Calculated properties

Formula, Symmetry, Functional, Result
HgCdS2, Pna21, HSE06 + SOC, "Seebeck coefficient S (undoped, DOS scattering, 900 K) -719 μV K⁻¹"
ZnPdF5, C2/c, r2SCAN, calculated VBM–CBM gap 1.23 eV